Formula; Symmetry; Method; Result
ZnMo2O4; P1; r2SCAN+U; "ΔE_hull 36 meV atom⁻¹; calculated density 6.40 g/cm3"
ordered BiTe0.5S2.5; Cmcm; r2SCAN+rVV10; "ΔE_hull 122 meV atom⁻¹; atomisation energy per atom 3.03 eV/atom; calculated density 4.81 g/cm3; E_form (SOC) -0.079 eV/atom"
NaCuAl2Se4; I-42m; r2SCAN; "ΔE_hull 77 meV atom⁻¹; atomisation energy per atom 3.70 eV/atom; calculated density 3.98 g/cm3"
GaI3LiRb; P21/m; r2SCAN+rVV10; "ΔE_hull 92 meV atom⁻¹; atomisation energy per atom 2.73 eV/atom; calculated density 3.84 g/cm3; E_form (SOC) -1.080 eV/atom"